Computed values

formula	symmetry	theory	result
antiperovskite Ca3OSn	-	DFT (PBEsol)	unit cell volume (5 atoms) 108.7 Å³; volume per atom 21.75 Å³
MoRhTaW	P4mm	HSE06 hybrid DFT	conventional cell volume (4 atoms) 62.78 Å³
NiSbY	F-43m	r²SCAN+rVV10	volume of the unit cell (12 atoms) 250.8 Å³
Hg2S3SeZn2	Pm	DFT (PBE)	unit cell volume 194.1 Å³; number of formula units Z 1; volume per atom 24.26 Å³